Calculated properties

| Compound | Space group | Theory | Result |
|---|---|---|---|
| TiAu₂Cs₂Te₄ | C222 | r²SCAN+rVV10 | electrons per atom (filled shells, Cs 5p) 6.0; band centre from the valence band top (filled shells, Cs 5p) -8.99 eV; electrons per atom (filled shells, Au 5d) 9.8; band centre from the valence band top (filled shells, Au 5d) -4.02 eV; electrons per atom (filled shells, Ti 3d) 2.9; band centre from the valence band top (filled shells, Ti 3d) -1.84 eV |
| BaMgRuIn2 | P4/mmm | r²SCAN | electrons per atom (filled shells, Ba 5p) 5.9; band centre from the Fermi level (filled shells, Ba 5p) -14.40 eV; electrons per atom (filled shells, Ru 4d) 7.8; band centre from the Fermi level (filled shells, Ru 4d) -2.05 eV; electrons per atom (filled shells, In 5s) 1.4; band centre from the Fermi level (filled shells, In 5s) -5.50 eV |
| Zn₄Au₃AgCa₂ | P4̄m2 | r²SCAN | electrons per atom (filled shells, Ag 4d) 9.9; band centre from the Fermi level (filled shells, Ag 4d) -5.13 eV; electrons per atom (filled shells, Au 5d) 9.8; band centre from the Fermi level (filled shells, Au 5d) -4.96 eV; electrons per atom (filled shells, Zn 3d) 10; band centre from the Fermi level (filled shells, Zn 3d) -7.58 eV |
| CdPuPN | R3̄m | r²SCAN | electrons per atom (filled shells, Pu 6d) 1.9; band centre from the Fermi level (filled shells, Pu 6d) -3.54 eV; electrons per atom (filled shells, Pu 5f) 5.0; band centre from the Fermi level (filled shells, Pu 5f) -1.76 eV; electrons per atom (filled shells, Cd 4d) 9.9; band centre from the Fermi level (filled shells, Cd 4d) -9.19 eV |
| tetragonal cesium perrhenate | I4₁/amd | r²SCAN | electrons per atom (filled shells, Cs 5p) 6.0; band centre from the valence band top (filled shells, Cs 5p) -5.00 eV; electrons per atom (filled shells, Re 5d) 3.9; band centre from the valence band top (filled shells, Re 5d) -3.70 eV; electrons per atom (filled shells, O 2p) 4.7; band centre from the valence band top (filled shells, O 2p) -1.57 eV |
| InZnMg₂ | P4/mmm | r²SCAN | electrons per atom (filled shells, Zn 3d) 10; band centre from the Fermi level (filled shells, Zn 3d) -7.67 eV; electrons per atom (filled shells, In 5s) 1.4; band centre from the Fermi level (filled shells, In 5s) -5.47 eV; electrons per atom (filled shells, In 5p) 2.8; band centre from the Fermi level (filled shells, In 5p) -3.12 eV |
| Ba2Sr6Mg | P-6m2 | r²SCAN | electrons per atom (filled shells, Ba 5p) 6.0; band centre from the Fermi level (filled shells, Ba 5p) -14.54 eV |
| Au5In2Ge2 | C2/m | r²SCAN | electrons per atom (filled shells, Ge 4s) 1.7; band centre from the Fermi level (filled shells, Ge 4s) -8.51 eV; electrons per atom (filled shells, Ge 4p) 2.7; band centre from the Fermi level (filled shells, Ge 4p) -3.73 eV |
| SnMg₁₆La₂ | R3m | r²SCAN | electrons per atom (filled shells, La 5d) 3.0; band centre from the Fermi level (filled shells, La 5d) -1.38 eV; electrons per atom (filled shells, La 4f) 0.1; band centre from the Fermi level (filled shells, La 4f) -0.89 eV; electrons per atom (filled shells, Sn 5s) 1.8; band centre from the Fermi level (filled shells, Sn 5s) -7.51 eV |
| InAgBa₂ | P2₁/m | r²SCAN | electrons per atom (filled shells, In 5p) 3.3; band centre from the Fermi level (filled shells, In 5p) -1.15 eV |
| V₅Cs₃O₁₄ | P31m | r²SCAN | electrons per atom (filled shells, Cs 5p) 6.0; band centre from the valence band top (filled shells, Cs 5p) -5.81 eV; electrons per atom (filled shells, V 3d) 2.9; band centre from the valence band top (filled shells, V 3d) -3.24 eV; electrons per atom (filled shells, O 2p) 4.8; band centre from the valence band top (filled shells, O 2p) -2.19 eV |
| Al₃WY₃Ge₂ | P6̄2m | r²SCAN | electrons per atom (filled shells, Ge 4s) 1.3; band centre from the Fermi level (filled shells, Ge 4s) -8.93 eV; electrons per atom (filled shells, Ge 4p) 3.1; band centre from the Fermi level (filled shells, Ge 4p) -2.78 eV |
| CoCa₂Te₄O₁₀Cl₂ | P1̄ | r²SCAN+U | electrons per atom (filled shells, Cl 3p) 5.7; band centre from the valence band top (filled shells, Cl 3p) -1.66 eV; electrons per atom (filled shells, O 2p) 5.1; band centre from the valence band top (filled shells, O 2p) -3.04 eV |
| Mn₅UP₃ | Pnma | r²SCAN | electrons per atom (filled shells, U 6d) 3.1; electrons per atom (filled shells, U 5f) 3.0; band centre from the Fermi level (filled shells, U 5f) -0.71 eV; electrons per atom (filled shells, Mn 3d) 5.8; band centre from the Fermi level (filled shells, Mn 3d) -2.55 eV; electrons per atom (filled shells, P 3p) 3.8 |
| Ga₂Pd₇Sr₃ | R3̄m | r²SCAN | electrons per atom (filled shells, Pd 4d) 9.4; band centre from the Fermi level (filled shells, Pd 4d) -2.98 eV; electrons per atom (filled shells, Ga 4s) 1.3; band centre from the Fermi level (filled shells, Ga 4s) -6.79 eV; electrons per atom (filled shells, Ga 4p) 2.2; band centre from the Fermi level (filled shells, Ga 4p) -3.46 eV |
| LaAg2Sn | Fm-3m | r²SCAN | electrons per atom (filled shells, Sn 5s) 1.5; band centre from the Fermi level (filled shells, Sn 5s) -7.67 eV; electrons per atom (filled shells, Sn 5p) 3.1; band centre from the Fermi level (filled shells, Sn 5p) -2.65 eV |
| Ac₂NBr₃ | Ibam | r²SCAN+rVV10 | electrons per atom (filled shells, Ac 6d) 1.4; band centre from the valence band top (filled shells, Ac 6d) -1.97 eV; electrons per atom (filled shells, Ac 5f) 0.4; band centre from the valence band top (filled shells, Ac 5f) -1.60 eV; electrons per atom (filled shells, N 2p) 3.8; band centre from the valence band top (filled shells, N 2p) -0.38 eV |
| Cd₂TlNaO₄ | I4/mmm | r²SCAN | electrons per atom (filled shells, Tl 6s) 0.9; band centre from the valence band top (filled shells, Tl 6s) -5.31 eV; electrons per atom (filled shells, Tl 6p) 0.8; band centre from the valence band top (filled shells, Tl 6p) -3.08 eV; electrons per atom (filled shells, Cd 4d) 9.9; band centre from the valence band top (filled shells, Cd 4d) -6.92 eV |
| Sn₂UTl₃Se₆ | C2/m | r²SCAN+rVV10 | electrons per atom (filled shells, Tl 6s) 1.9; band centre from the valence band top (filled shells, Tl 6s) -4.61 eV; electrons per atom (filled shells, Tl 6p) 1.0; electrons per atom (filled shells, U 6d) 2.7; electrons per atom (filled shells, U 5f) 2.8; band centre from the valence band top (filled shells, U 5f) -0.93 eV |
| C₁₃H₁₈N₂O₇ | P1 | r²SCAN+rVV10 | electrons per atom (filled shells, N 2p) 3.6; band centre from the valence band top (filled shells, N 2p) -6.01 eV |
| C₆H₈Cl₂N₂O₂Zn | Pc | r²SCAN+rVV10 | electrons per atom (filled shells, C 2p) 2.6; band centre from the valence band top (filled shells, C 2p) -5.08 eV; electrons per atom (filled shells, O 2p) 4.8; band centre from the valence band top (filled shells, O 2p) -3.45 eV; electrons per atom (filled shells, Cl 3p) 5.7; band centre from the valence band top (filled shells, Cl 3p) -0.92 eV |
| BaSr2Pd | Cmcm | r²SCAN+rVV10 | electrons per atom (filled shells, Ba 5p) 6.0; band centre from the Fermi level (filled shells, Ba 5p) -14.28 eV; electrons per atom (filled shells, Pd 4d) 9.7; band centre from the Fermi level (filled shells, Pd 4d) -2.83 eV |
| PtCr₂VN | P4/mmm | r²SCAN | electrons per atom (filled shells, N 2p) 4.2; band centre from the Fermi level (filled shells, N 2p) -6.18 eV |
| pyrochlore V₂Lu₂O₇ | Fd3̄m | r²SCAN+U | electrons per atom (filled shells, Lu 5d) 1.1; band centre from the valence band top (filled shells, Lu 5d) -4.29 eV; electrons per atom (filled shells, Lu 4f) 14; band centre from the valence band top (filled shells, Lu 4f) -3.15 eV; electrons per atom (filled shells, V 3d) 2.9; band centre from the valence band top (filled shells, V 3d) -3.45 eV |